With r2SCAN meta-GGA, we obtain for lithium gallium sulfide (LiGaS₂) (I-42d, tetragonal) (remark: doubtful: two programs disagree under PBEsol) a conventional cell volume of 319.6 Å³ and a number of formula units Z of 4. Calculations on BaAuSbSe3 (P21/m) with r2SCAN meta-GGA yield a volume of the unit cell of 335.6 Å³ and a number of formula units Z of 2. Calculations on B2 MgLa (Pm-3m, cubic) with MACE-MPA-0 (machine-learned potential) yield a conventional cell volume of 62.32 Å³ and a number of atoms in the cell of 2. Calculations on PdAgO₂ (P6₃/mmc, hexagonal) with MS1 yield a unit cell volume (8 atoms) of 108.3 Å³. With r2SCAN meta-GGA, we obtain for SrRh₃Zn₂ (P6/mmm, hexagonal) a volume of the conventional unit cell of 104.3 Å³, a number of atoms in the cell of 6 and a volume per atom of 17.39 Å³. Calculations on Ba2Li6In (P-3m1) with r2SCAN+D3(BJ)-ATM yield a unit cell volume (9 atoms) of 256.8 Å³ and a volume per atom of 28.53 Å³. Calculations on In₂Ga₂AlP₅ (Cm, monoclinic) with PET-OMat-S (machine-learned potential) yield a unit cell volume of 458.2 Å³ and a number of atoms in the cell of 20. With r2SCAN meta-GGA, we obtain for CaC2-III (C2/m) a unit-cell volume of 193.8 Å³, a number of atoms in the cell of 12 and a volume per atom of 16.15 Å³. With MACE-MPA-0 (machine-learned potential), we obtain for Tl₂As₂TiS₆ (P-3, trigonal) a volume of the conventional unit cell of 281.2 Å³ and a number of formula units Z of 1. Calculations on Cu₄Si₅S₈ (I-4m2, tetragonal) with HSE06 hybrid DFT yield a unit cell volume of 639.2 Å³, a number of formula units Z of 2 and a volume per atom of 18.80 Å³. With r2SCAN meta-GGA, we obtain for MgCrPaO6 (C2) a volume of the conventional unit cell (Z = 2) of 211.5 Å³ and a volume per atom of 11.75 Å³. Calculations on Sb₂Ga₂PAs₃ (R3m, rhombohedral) with DFT-LDA yield a unit cell volume (hexagonal axes) of 618.5 Å³ and a number of formula units Z of 3.